{"formula": "Ni₅GaP", "sg": "P4/mmm", "xc": "PBEsol+DMFT", "coefficient of the T-linear term in the electronic heat capacity [mJ/(mol K²)]": 3.318}
{"formula": "YNi₂In", "sg": "P6₃/mmc", "xc": "PBEsol+DMFT", "coefficient of the T-linear term in the electronic heat capacity [mJ/(mol K²)]": 7.692}
{"formula": "TiRuCoGa", "sg": "F4̄3m", "xc": "PBEsol+DMFT", "coefficient of the T-linear term in the electronic heat capacity [mJ/(mol K²)]": 1.184}
{"formula": "Zr₂MoGe₆", "sg": "C222", "xc": "PBEsol+DMFT", "coefficient of the T-linear term in the electronic heat capacity [mJ/(mol K²)]": 5.508}
{"formula": "HfMo2", "sg": "Fd-3m", "xc": "PBEsol+DMFT", "coefficient of the T-linear term in the electronic heat capacity [mJ/(mol K²)]": 3.759}
{"formula": "PtNi₂", "sg": "C2/m", "xc": "PBEsol+DMFT", "coefficient of the T-linear term in the electronic heat capacity [mJ/(mol K²)]": 29.520}
{"formula": "Zr₄Ir₄FeCoNi₂Al₄", "sg": "I4̄2m", "case": "(001) biaxial strain, ε = +1.5%", "xc": "PBEsol+DMFT", "coefficient of the T-linear term in the electronic heat capacity [mJ/(mol K²)]": 43.01}
{"formula": "CuNi2Si", "sg": "I4/mcm", "case": "on the lattice of PtNi2Si", "xc": "PBEsol+DMFT", "coefficient of the T-linear term in the electronic heat capacity [mJ/(mol K²)]": 5.952}
{"formula": "CoPtNi₄", "sg": "C2/m", "xc": "PBEsol+DMFT", "coefficient of the T-linear term in the electronic heat capacity [mJ/(mol K²)]": 121.80}
{"formula": "ZnNiP", "sg": "I4/mmm", "case": "on the lattice of MgNiP", "xc": "PBEsol+DMFT", "coefficient of the T-linear term in the electronic heat capacity [mJ/(mol K²)]": 2.391}
{"formula": "1T-Nb2CS2", "sg": "P-3m1", "xc": "PBEsol+DMFT", "coefficient of the T-linear term in the electronic heat capacity [mJ/(mol K²)]": 3.450}
{"formula": "L12 Fe₃Ge", "xc": "PBEsol+DMFT", "coefficient of the T-linear term in the electronic heat capacity [mJ/(mol K²)]": 138.04}
{"formula": "Zr2TaMoC4", "sg": "P2/m", "xc": "PBEsol+DMFT", "coefficient of the T-linear term in the electronic heat capacity [mJ/(mol K²)]": 6.088}
{"formula": "Ta₅Ru", "sg": "Cmmm", "xc": "PBEsol+DMFT", "coefficient of the T-linear term in the electronic heat capacity [mJ/(mol K²)]": 11.094}
{"formula": "L21 VCo₂Ga", "xc": "PBEsol+DMFT", "coefficient of the T-linear term in the electronic heat capacity [mJ/(mol K²)]": 39.148}
{"formula": "WVS₄", "sg": "Cmm2", "case": "constrained to the WMoS₄ lattice", "xc": "PBEsol+DMFT", "coefficient of the T-linear term in the electronic heat capacity [mJ/(mol K²)]": 8.256}